First-principles data

ZrMnBr6 (space group R3, #146) was studied in r2SCAN+U+rVV10, where its unit cell volume (hexagonal axes, Z = 3) equals 720.0 Å³.
Al3CuBaSi3O12 (space group P-3, #147) was studied in r²SCAN, where its volume of the conventional unit cell (Z = 2) equals 560.8 Å³.
Within PET-MAD-S 1.6 (machine-learned potential), ZnO (space group P3m1, #156) is found to have a unit cell volume of 117.9 Å³ and a number of formula units Z of 5.
BiSbI6 (space group P312, #149) was studied in r2SCAN+D3(BJ), where its cell volume V (8 atoms) equals 342.0 Å³.
KNa3TiO4 (space group P-1) was studied in r²SCAN, where its volume of the conventional unit cell equals 563.8 Å³ and its number of formula units Z equals 4.
CoZrHfSi2 (space group C2/m, #12) was studied in GGA-PBEsol, where its unit cell volume (Z = 4) equals 307.9 Å³.
Within r²SCAN, InCsAs (space group C2/m, #12) is found to have a cell volume of 432.2 Å³ and a number of atoms in the cell of 12.
IrSc3C4 (space group Immm, #71) was studied in GGA-PBE, where its unit-cell volume equals 187.7 Å³, its number of formula units Z equals 2 and its volume per atom equals 11.73 Å³.